Computed values

formula & symmetry & theory & remark & result \\
\hline
IrAuSe$_{2}$ & R$\bar{3}$m, #166 & HSE06 + spin-orbit coupling & - & undoped thermopower S at 900 K with relaxation time inversely proportional to the DOS -619 μV K⁻¹ \\
Cd3BeTe4 & I-42m & r2SCAN + spin-orbit coupling & - & undoped thermopower S at 900 K with relaxation time inversely proportional to the DOS -812 μV K⁻¹ \\
Sn$_{5}$Rh$_{6}$B$_{2}$ & P$\bar{6}$2m, #189 & r2SCAN + spin-orbit coupling & The undoped crystal's own electrons and holes change the coefficient by 10 μV/K or more up to 10²¹ per cm³ at 300 K, up to 10²¹ at 600 K and up to 10²¹ at 900 K, and the second set's often at heavier doping and lower temperature too. Those values hang on the overlap, and on giving electrons and holes the same relaxation time. r2SCAN can close a real gap. HSE06 gives these bands no gap & undoped thermopower S at 300 K with relaxation time inversely proportional to the DOS -4 μV K⁻¹; undoped thermopower S at 600 K with relaxation time inversely proportional to the DOS -3 μV K⁻¹; undoped thermopower S at 900 K with relaxation time inversely proportional to the DOS 1 μV K⁻¹ \\
cubic antiperovskite copper palladium nitride & - & r2SCAN + spin-orbit coupling & The undoped crystal's own electrons and holes change the coefficient by 10 μV/K or more up to 10²⁰ per cm³ at 300 K, up to 10²¹ at 600 K and up to 10²¹ at 900 K, and the second set's often at heavier doping and lower temperature too. Those values, of which some even have their sign reversed, hang on the overlap, and on giving electrons and holes the same relaxation time. r2SCAN can close a real gap. HSE06 gives these bands no gap & undoped thermopower S at 300 K with relaxation time inversely proportional to the DOS 17 μV K⁻¹; undoped thermopower S at 600 K with relaxation time inversely proportional to the DOS 11 μV K⁻¹; undoped thermopower S at 900 K with relaxation time inversely proportional to the DOS 1 μV K⁻¹ \\
ordered CaMgGe$_{0.5}$Si$_{0.5}$ & P4mm, #99 & HSE06 + spin-orbit coupling & - & undoped thermopower S at 300 K with relaxation time inversely proportional to the DOS 25 μV K⁻¹; undoped thermopower S at 600 K with relaxation time inversely proportional to the DOS 21 μV K⁻¹; undoped thermopower S at 900 K with relaxation time inversely proportional to the DOS 37 μV K⁻¹ \\
AsTeSe & C2/m, #12 & r2SCAN + spin-orbit coupling & The undoped crystal's own electrons and holes change the coefficient by 10 μV/K or more up to 10¹⁹ per cm³ at 600 K and up to 10¹⁹ at 900 K, and the second set's often at heavier doping and lower temperature too. Those values hang on the gap, and on giving electrons and holes the same relaxation time. r2SCAN usually makes a gap too narrow. HSE06 gives these bands a gap of 0.43 eV & undoped thermopower S at 300 K with relaxation time inversely proportional to the DOS 236 μV K⁻¹; undoped thermopower S at 600 K with relaxation time inversely proportional to the DOS 142 μV K⁻¹; undoped thermopower S at 900 K with relaxation time inversely proportional to the DOS 105 μV K⁻¹ \\
AlB2-type ZrB2 & P6/mmm & HSE06 + spin-orbit coupling & - & undoped thermopower S at 300 K with relaxation time inversely proportional to the DOS -1 μV K⁻¹; undoped thermopower S at 600 K with relaxation time inversely proportional to the DOS -2 μV K⁻¹; undoped thermopower S at 900 K with relaxation time inversely proportional to the DOS -4 μV K⁻¹ \\
Ag$_{2}$SrSi$_{2}$ & I4/mmm, #139 & r2SCAN + spin-orbit coupling & The undoped crystal's own electrons and holes change the coefficient by 10 μV/K or more up to 10²⁰ per cm³ at 300 K, up to 10²¹ at 600 K and up to 10²¹ at 900 K, and the second set's often at heavier doping and lower temperature too. Those values hang on the overlap, and on giving electrons and holes the same relaxation time. r2SCAN can close a real gap & undoped thermopower S at 300 K with relaxation time inversely proportional to the DOS 0 μV K⁻¹; undoped thermopower S at 600 K with relaxation time inversely proportional to the DOS -2 μV K⁻¹; undoped thermopower S at 900 K with relaxation time inversely proportional to the DOS -3 μV K⁻¹ \\
Al$_{2}$Se$_{5}$ & C2/m, #12 & r2SCAN + spin-orbit coupling & - & undoped thermopower S at 900 K with relaxation time inversely proportional to the DOS -530 μV K⁻¹ \\
InMgHo & P$\bar{6}$2m, #189 & HSE & - & undoped thermopower S at 300 K with relaxation time inversely proportional to the DOS 2 μV K⁻¹; undoped thermopower S at 600 K with relaxation time inversely proportional to the DOS 4 μV K⁻¹; undoped thermopower S at 900 K with relaxation time inversely proportional to the DOS 4 μV K⁻¹ \\
AuBaP & P6$_{3}$/mmc, #194 & r2SCAN + spin-orbit coupling & The undoped crystal's own electrons and holes change the coefficient by 10 μV/K or more up to 10²⁰ per cm³ at 300 K, up to 10²⁰ at 600 K and up to 10²⁰ at 900 K, and the second set's often at heavier doping and lower temperature too. Those values, of which some even have their sign reversed, hang on the overlap, and on giving electrons and holes the same relaxation time. r2SCAN can close a real gap & undoped thermopower S at 600 K with relaxation time inversely proportional to the DOS 12 μV K⁻¹; undoped thermopower S at 900 K with relaxation time inversely proportional to the DOS 21 μV K⁻¹ \\
BeHg$_{3}$Te$_{4}$ & P$\bar{4}$3m, #215 & r2SCAN + spin-orbit coupling & The undoped crystal's own electrons and holes change the coefficient by 10 μV/K or more up to 10¹⁹ per cm³ at 600 K and up to 10¹⁹ at 900 K, and the second set's often at heavier doping and lower temperature too. Those values, of which some even have their sign reversed, hang on the gap, and on giving electrons and holes the same relaxation time. r2SCAN usually makes a gap too narrow. HSE06 gives these bands a gap of 0.63 eV & undoped thermopower S at 300 K with relaxation time inversely proportional to the DOS -415 μV K⁻¹; undoped thermopower S at 600 K with relaxation time inversely proportional to the DOS -190 μV K⁻¹; undoped thermopower S at 900 K with relaxation time inversely proportional to the DOS -126 μV K⁻¹ \\
In2SeS2 & P-3m1 & HSE06 + spin-orbit coupling & - & undoped thermopower S at 600 K with relaxation time inversely proportional to the DOS -860 μV K⁻¹; undoped thermopower S at 900 K with relaxation time inversely proportional to the DOS -577 μV K⁻¹ \\
Sn4GeTe5 & I4 & HSE06 + spin-orbit coupling & - & undoped thermopower S at 300 K with relaxation time inversely proportional to the DOS 240 μV K⁻¹; undoped thermopower S at 600 K with relaxation time inversely proportional to the DOS 113 μV K⁻¹; undoped thermopower S at 900 K with relaxation time inversely proportional to the DOS 75 μV K⁻¹ \\
wurtzite indium monophosphide & - & r2SCAN + spin-orbit coupling & - & undoped thermopower S at 600 K with relaxation time inversely proportional to the DOS -945 μV K⁻¹; undoped thermopower S at 900 K with relaxation time inversely proportional to the DOS -622 μV K⁻¹ \\
wurtzite ZnTe & P63mc & r2SCAN + spin-orbit coupling & - & undoped thermopower S at 900 K with relaxation time inversely proportional to the DOS -847 μV K⁻¹ \\
Sr2ZnSbP & Cmc21 & r2SCAN + spin-orbit coupling & The undoped crystal's own electrons and holes change the coefficient by 10 μV/K or more up to 10¹⁸ per cm³ at 600 K and up to 10¹⁹ at 900 K, and the second set's often at heavier doping and lower temperature too. Those values hang on the gap, and on giving electrons and holes the same relaxation time. r2SCAN usually makes a gap too narrow. HSE06 gives these bands a gap of 0.62 eV & undoped thermopower S at 300 K with relaxation time inversely proportional to the DOS 567 μV K⁻¹; undoped thermopower S at 600 K with relaxation time inversely proportional to the DOS 294 μV K⁻¹; undoped thermopower S at 900 K with relaxation time inversely proportional to the DOS 196 μV K⁻¹ \\
SrLuCuS3 & Cmcm & r2SCAN + spin-orbit coupling & - & undoped thermopower S at 900 K with relaxation time inversely proportional to the DOS -801 μV K⁻¹ \\
Ir$_{2}$Ca$_{2}$Si & C2/c, #15 & HSE06 + spin-orbit coupling & - & undoped thermopower S at 300 K with relaxation time inversely proportional to the DOS -8 μV K⁻¹; undoped thermopower S at 600 K with relaxation time inversely proportional to the DOS -5 μV K⁻¹; undoped thermopower S at 900 K with relaxation time inversely proportional to the DOS -1 μV K⁻¹ \\
Ru$_{2}$CaP$_{2}$ & I4/mmm, #139 & r2SCAN + spin-orbit coupling & The undoped crystal's own electrons and holes change the coefficient by 10 μV/K or more up to 10²¹ per cm³ at 300 K, up to 10²¹ at 600 K and up to 10²¹ at 900 K, and the second set's often at heavier doping and lower temperature too. Those values, of which some even have their sign reversed, hang on the overlap, and on giving electrons and holes the same relaxation time. r2SCAN can close a real gap. HSE06 gives these bands no gap & undoped thermopower S at 300 K with relaxation time inversely proportional to the DOS -2 μV K⁻¹; undoped thermopower S at 600 K with relaxation time inversely proportional to the DOS -4 μV K⁻¹; undoped thermopower S at 900 K with relaxation time inversely proportional to the DOS -7 μV K⁻¹ \\
InNi$_{2}$Ti$_{2}$Sb & I$\bar{4}$2d, #122 & r2SCAN + spin-orbit coupling & The undoped crystal's own electrons and holes change the coefficient by 10 μV/K or more up to 10¹⁹ per cm³ at 600 K and up to 10²⁰ at 900 K, and the second set's often at heavier doping and lower temperature too. Those values, of which some even have their sign reversed, hang on the gap, and on giving electrons and holes the same relaxation time. HSE06 gives these bands a gap of 0.60 eV & undoped thermopower S at 300 K with relaxation time inversely proportional to the DOS -660 μV K⁻¹; undoped thermopower S at 600 K with relaxation time inversely proportional to the DOS -362 μV K⁻¹; undoped thermopower S at 900 K with relaxation time inversely proportional to the DOS -267 μV K⁻¹ \\
Al8SbAs7 & F-43m & r2SCAN + spin-orbit coupling & - & undoped thermopower S at 600 K with relaxation time inversely proportional to the DOS -904 μV K⁻¹; undoped thermopower S at 900 K with relaxation time inversely proportional to the DOS -613 μV K⁻¹ \\
thallium pentaphosphide (TlP$_{5}$) & Pmc2$_{1}$, #26 & r2SCAN + spin-orbit coupling & The undoped crystal's own electrons and holes change the coefficient by 10 μV/K or more up to 10¹⁸ per cm³ at 900 K, and the second set's often at heavier doping and lower temperature too. Those values hang on the gap, and on giving electrons and holes the same relaxation time. r2SCAN usually makes a gap too narrow. HSE06 gives these bands a gap of 1.67 eV & undoped thermopower S at 900 K with relaxation time inversely proportional to the DOS -562 μV K⁻¹ \\
Bi$_{2}$MgCa$_{2}$ & Cmc2$_{1}$, #36 & HSE06 + spin-orbit coupling & - & undoped thermopower S at 300 K with relaxation time inversely proportional to the DOS 286 μV K⁻¹; undoped thermopower S at 600 K with relaxation time inversely proportional to the DOS 123 μV K⁻¹; undoped thermopower S at 900 K with relaxation time inversely proportional to the DOS 58 μV K⁻¹ \\